[HSE06] PtSi64 in P-43m, no. 215: calculated bandgap = 0.72 eV
[r2SCAN] Zr6AgAs2 in P-62m, no. 189: ε2^inter(0.5 eV) = 46, ε2^inter(0.75 eV) = 26, ε2^inter(1 eV) = 30, ε2^inter(1.25 eV) = 35, ε2^inter(1.5 eV) = 27, ε2^inter(2 eV) = 23